Simulation summary

formula; space group; case; method; result
CuCl3; C2/m; -2.4% uniaxial strain along [001]; r2SCAN+D4; "largest spin moment on one atom 0.781 μB; energy relative to the unstrained cell 0.869 meV/atom; uniaxial stress, positive in tension -0.555 GPa"
ZnMnAsO; P4/nmm; spins parallel; r2SCAN; largest spin moment on one atom 4.133 μB
C14H24N2NiO15P4; C2/c; pressure: 0.5 GPa; r2SCAN; largest spin moment on one atom 1.684 μB
La6IrO12 (lanthanum iridium oxide); R-3; +3% equibiaxial strain in (0001), other strain components zero; mBEEF; largest spin moment on one atom 1.592 μB
C16H24Br4CuN2; C2; -; r2SCAN+D3(BJ); largest spin moment on one atom 0.493 μB
HfVF6 (hafnium vanadium fluoride); Fm-3m; -; LDA; largest spin moment on one atom 2.587 μB
NaRuO3 (sodium ruthenium oxide); R-3c; -; r2SCAN; largest spin moment on one atom 1.439 μB
C2H8CoN2O4Te2; P21/c; pressure: 8 GPa; N12; largest spin moment on one atom 1.029 μB